{"compound": "CuAu2O4", "space_group": "P4/m", "method": "r2SCAN meta-GGA", "formation energy [eV/atom]": -0.30}
{"compound": "CaNaAs", "space_group": "#62", "method": "r2SCAN meta-GGA", "formation energy [eV/atom]": -1.02}
{"compound": "β-cristobalite-type GeO2", "space_group": "#122", "method": "MACE-MPA-0 (machine-learned potential)", "formation energy [eV/atom]": -1.80, "expt.": "GeO2 (amorphous): formation enthalpy -128.4 kcal/mol (298 K)"}
{"compound": "Zn3S2F2", "space_group": "I-4m2", "method": "r²SCAN+rVV10", "formation energy [eV/atom]": -1.64}
{"compound": "Al3RhMn6", "space_group": "#166", "method": "r2SCAN meta-GGA", "formation energy [eV/atom]": -0.33}
{"compound": "Fe2LiF6", "space_group": "#149", "method": "r²SCAN+U", "formation energy [eV/atom]": -2.67}
{"compound": "As2O3", "space_group": "Pc", "method": "r²SCAN+D4", "formation energy [eV/atom]": -0.98, "expt.": "As2O3 (phase not stated): formation enthalpy -157 kcal/mol (298 K)"}
{"compound": "NpZnBaN3", "space_group": "#11", "method": "r2SCAN meta-GGA", "formation energy [eV/atom]": -1.03}
{"compound": "Li3Mg2Sn", "space_group": "P63/mmc", "method": "DFT (PBE)", "formation energy [eV/atom]": -0.21}
{"compound": "NiLuGe2", "space_group": "#63", "method": "r2SCAN meta-GGA", "formation energy [eV/atom]": -0.63}
{"compound": "SrMoO4", "space_group": "P4/nbm", "method": "r²SCAN+rVV10", "formation energy [eV/atom]": -2.76, "expt.": "SrMoO4 (I41/a): formation enthalpy -370 kcal/mol (298 K)"}
{"compound": "SrReO3N", "space_group": "P41", "method": "HSE06 hybrid DFT", "formation energy [eV/atom]": -1.80}
{"compound": "Li4GaCr3O8", "space_group": "P2/m", "method": "r²SCAN+U", "formation energy [eV/atom]": -2.37}
{"compound": "V2ZrH4", "space_group": "#88", "method": "DFT (PBE)", "formation energy [eV/atom]": -0.33}
{"compound": "HfONH", "space_group": "#87", "method": "r²SCAN+D4", "formation energy [eV/atom]": -2.08}
{"compound": "BiBa2N", "space_group": "#63", "method": "r²SCAN+rVV10", "formation energy [eV/atom]": -0.73}